Calculations on HfMn3Ga8 [No. 156] with GGA-PBEsol (remark: another spin order may be lower) yield a total magnetic moment per formula unit of 9.62 μB.

Calculations on Cs8Cd7In8MoF48 [No. 8] with r²SCAN (remark: the magnetic order is undecided) yield a total magnetic moment per formula unit of 3.01 μB.

Calculations on Ta6C3N [No. 146] with r²SCAN yield a total magnetic moment per formula unit of 0.00 μB.

Calculations on TaPd2Ge3 [No. 31] with r²SCAN yield a total magnetic moment per formula unit of 0.00 μB.

With r²SCAN+U, we obtain for FePO4 [No. 61] a total magnetic moment per formula unit of 0.00 μB.

Calculations on YAl2C2 [P-3m1] with r²SCAN yield a total magnetic moment per formula unit of 0.00 μB.

Calculations on Pd4Ni [No. 139] with vdW-DF-cx yield a total magnetic moment per formula unit of 1.66 μB.

With r²SCAN+U, we obtain for Rb3Mn2Cl7 [I4/mmm] a total magnetic moment per formula unit of 0.00 μB.